Ta2VC2 (space group R-3m) by r2SCAN meta-GGA => formation energy relative to the convex hull 66 meV per atom, atomization energy per atom 7.79 eV/atom, density of states at the Fermi level 0.32 per eV per atom, γ_band 3.75 mJ/(mol K²), D_calc 12.21 g cm⁻³, formation energy with SOC -0.627 eV/atom
PaUAs4 (space group P4mm) by r2SCAN meta-GGA => formation energy relative to the convex hull 0.0 meV per atom, atomization energy per atom 4.86 eV/atom, density of states at the Fermi level 0.46 per eV per atom, γ_band 6.54 mJ/(mol K²), D_calc 9.68 g cm⁻³, formation energy with SOC -0.997 eV/atom
Ti2TaMn3(110) slab (space group P4/mmm), 4.2-Å-thick slab by PBEsol+DMFT => Sommerfeld parameter γ 25.818 mJ/(mol K²)
CuNOF4 (space group Cc) by a learned potential, harmonic, on a structure that the potential relaxed and DFT didn't => first phononic band gap edge ratio from a machine-learned interatomic potential (upper/lower, 1 when there is no gap) 1.06, vibrational zero-point energy calculated with a machine learning force field 69.5 meV per atom, harmonic lattice entropy at 298 K from ML force field phonons 184.1 J/(mol K)
Ru5Cu2Ni (space group R-3m) by PBEsol+DMFT => Sommerfeld parameter γ 39.920 mJ/(mol K²)
MnHf4(PO4)6 (space group R-3) by r2SCAN+U => phonon entropy Sph(50 K) 52 J/(mol K), phonon entropy Sph(100 K) 175 J/(mol K), phonon entropy Sph(200 K) 416 J/(mol K), phonon entropy Sph(298 K) 620 J/(mol K), phonon entropy Sph(600 K) 1088 J/(mol K), phonon entropy Sph(1000 K) 1494 J/(mol K)
hexagonal close-packed titanium (Ti) by r2SCAN meta-GGA => molar heat capacity at constant volume at 50 K 4.8 J/(mol K), molar heat capacity at constant volume at 100 K 14.0 J/(mol K), molar heat capacity at constant volume at 200 K 21.2 J/(mol K), molar heat capacity at constant volume at 298 K 23.1 J/(mol K), molar heat capacity at constant volume at 600 K 24.5 J/(mol K), molar heat capacity at constant volume at 1000 K 24.8 J/(mol K); vs observed: heat capacity 25 J/(mol K) (hcp, 300 K)
BaAuZn2Ge (space group I4mm) by r2SCAN meta-GGA => formation energy relative to the convex hull 6 meV per atom, atomization energy per atom 2.97 eV/atom, density of states at the Fermi level 0.33 per eV per atom, γ_band 3.90 mJ/(mol K²), D_calc 8.10 g cm⁻³, formation energy with SOC -0.517 eV/atom